Simulation summary

PBE run on AgH [P63mc] finished: average volume per atom = 11.6 Å3/atom
mBJ run on Zn2TiSnO6 [R3], on the lattice of Cd2TiSnO6 (remark: doubtful) finished: hole conductivity effective mass (directional harmonic mean) = 1.473 m_e
r2SCAN run on (110) AlLaSi surface [I41md] finished: WF = 3.52 eV
PBEsol run on RhPd [P4/mmm] finished: polycrystalline longitudinal elastic wave velocity vl = 5.599 km s⁻¹, transverse wave speed cT in a polycrystalline solid = 2.894 km s⁻¹, elastic-constant Debye temperature TD = 399.7 K
PBE+D3(BJ) run on NbSSe [R3m], sheet, 2 layers thick finished: energy of cleavage = 0.61 J m⁻²
PET-OMAD-S (machine-learned potential) run on Cd2SSe [P-4m2] finished: lowest zone-center optical phonon frequency (negative if imaginary) = 43.91 cm^-1
PBEsol run on ordered VGe0.5Si1.5 [C2] finished: electronic DOS in a window of about ±0.2 eV centered on the Fermi energy = 0.546 states/eV per atom
r²SCAN+rVV10 run on CoSr2H6I [R3m] finished: E_f = -0.76 eV/atom
PBEsol run on B2 CuSc [Pm-3m] finished: bulk modulus K = 101 GPa
PBE run on Pt3Ni2La [P6/mmm] finished: net magnetization = 0.00 μB per atom
B3LYP run on SnHfS2Se2 [Cm], under biaxial strain of +0.8% in the (001) plane finished: calculated smallest valence-to-conduction band gap at the same k-point = 1.018 eV
PBE run on PbAs2S4 [Pnma], external pressure of 1.5 GPa finished: calculated band-gap energy = 0.69 eV
HSE06 run on CsPF6 [Fm-3m] finished: calculated minimum vertical gap between the valence and conduction bands = 9.26 eV
r2SCAN run on Cu2La2O5 [I41/amd] finished: E_f = -2.07 eV/atom
r2SCAN run on InCuPdMn [F-43m] finished: mass density = 9.05 g/cm³, atomisation energy per atom = 3.70 eV/atom, density of states at the Fermi level = 0.36 per eV per atom
r²SCAN+U run on MnSnO4 [I41md] finished: mass density = 6.15 g/cm³